Simulation summary

InAl2P3 [Cc] by r²SCAN => unit cell volume 530.4 Å³, number of formula units Z 4
Ni4N [R-3m] by SevenNet-0 (machine-learned potential) => volume of the conventional unit cell (hexagonal axes, Z = 3) 147.9 Å³
FeGaAl [I4mm, no. 107] by r²SCAN => unit cell volume 77.58 Å³, number of atoms in the cell 6
TiReAl2 [Fm-3m, no. 225] by r²SCAN => unit cell volume (Z = 4) 236.5 Å³